## IrPTe (space group Pmn21)
SOGGA results
conventional cell volume: 112.3 Å³
number of atoms in the cell: 6
volume per atom: 18.72 Å³

## Ge2Si (space group P3m1)
MACE-MPA-0 (machine-learned potential) results
volume of the unit cell: 269.5 Å³
number of atoms in the cell: 12